Calculations on Hf9In2Ga in P4/mmm with r2SCAN yield a states at the Fermi level of 0.72 per eV per atom.

Calculations on Li4BaN2 in I41/amd with PET-OMAD-S (machine-learned potential) yield a shear modulus (Hill average) of 23.09 GPa, a Young's modulus (Hill average) of 60.25 GPa, an elastic constant C11 of 112.5 GPa, an elastic constant C12 of 0.94 GPa, an elastic constant C13 of 32.69 GPa and an elastic constant C33 of 108.8 GPa.